r2SCAN shifted to the HSE06 gap predicts that Nd10S19 (space group P42/n) (remark: 4f levels left out) has a theoretical onset above band gap of 1.15 eV, an onset of direct absorption at 10 per μm of 2.75 eV, a direct absorption at 589 nm of 0.19 per μm and an efficiency of an ideal solar cell 0.5 μm thick by direct absorption of 8.2 %. r2SCAN shifted to the HSE06 gap predicts that BaCe2FeS5 (space group I4/mcm) has a theoretical onset above band gap of 0.29 eV, an onset of direct absorption at 10 per μm of 2.30 eV, a direct absorption at 589 nm of 0.00 per μm and an efficiency of an ideal solar cell 0.5 μm thick by direct absorption of 14.3 %. r2SCAN+rVV10 shifted to the HSE06 gap predicts that BaAg2GeTeSe3 (space group P1) has a theoretical onset above band gap of 1.19 eV, an onset of direct absorption at 10 per μm of 2.61 eV, a direct absorption at 589 nm of 2.3 per μm and an efficiency of an ideal solar cell 0.5 μm thick by direct absorption of 11.0 %. r2SCAN+rVV10 shifted to the HSE06 gap predicts that C9H7N3OS (space group P-1) has a theoretical onset above band gap of 0.05 eV, an onset of direct absorption at 10 per μm of 3.11 eV, a direct absorption at 589 nm of 0.00 per μm and an efficiency of an ideal solar cell 0.5 μm thick by direct absorption of 3.1 %. r2SCAN+U shifted to the HSE06 gap predicts that FrMnAtO6 (space group P312) has a theoretical onset above band gap of 0.24 eV, an onset of direct absorption at 10 per μm of 3.20 eV, a direct absorption at 589 nm of 0.00 per μm and an efficiency of an ideal solar cell 0.5 μm thick by direct absorption of 7.4 %. r2SCAN shifted to the HSE06 gap predicts that FeGeOS (space group P212121) has a theoretical onset above band gap of 0.12 eV, an onset of direct absorption at 10 per μm of 2.65 eV, a direct absorption at 589 nm of 0.00 per μm and an efficiency of an ideal solar cell 0.5 μm thick by direct absorption of 13.9 %. r2SCAN+rVV10 shifted to the HSE06 gap gives ordered Cd0.5Zn0.5Te (space group I-42d) a theoretical onset above band gap of 0.05 eV, an onset of direct absorption at 10 per μm of 3.04 eV, a direct absorption at 589 nm of 2.7 per μm and an efficiency of an ideal solar cell 0.5 μm thick by direct absorption of 23.3 %. r2SCAN shifted to the HSE06 gap predicts that SrTiOsO6 (space group C2) has a theoretical onset above band gap of 0.09 eV, an onset of direct absorption at 10 per μm of 2.49 eV, a direct absorption at 589 nm of 4.6 per μm and an efficiency of an ideal solar cell 0.5 μm thick by direct absorption of 22.5 %. r2SCAN shifted to the HSE06 gap predicts that Ba4RhIr2O10 (space group Cmc21) has a theoretical onset above band gap of 0.07 eV, an onset of direct absorption at 10 per μm of 1.40 eV, a direct absorption at 589 nm of 34 per μm and an efficiency of an ideal solar cell 0.5 μm thick by direct absorption of 31.3 %. r2SCAN shifted to the HSE06 gap predicts that FeGa2Se4 (space group P-42m) has a theoretical onset above band gap of 0.07 eV, an onset of direct absorption at 10 per μm of 2.95 eV, a direct absorption at 589 nm of 0.016 per μm and an efficiency of an ideal solar cell 0.5 μm thick by direct absorption of 18.3 %. r2SCAN+rVV10 shifted to the HSE06 gap gives CsYS4 (space group P4/nbm) a theoretical onset above band gap of 1.21 eV, an onset of direct absorption at 10 per μm of 3.74 eV, a direct absorption at 589 nm of 0.00 per μm and an efficiency of an ideal solar cell 0.5 μm thick by direct absorption of 2.0 %. r2SCAN+rVV10 shifted to the HSE06 gap gives TiS3 (space group Cmcm) a theoretical onset above band gap of 0.62 eV, an onset of direct absorption at 10 per μm of 1.81 eV and an efficiency of an ideal solar cell 0.5 μm thick by direct absorption of 17.5 %.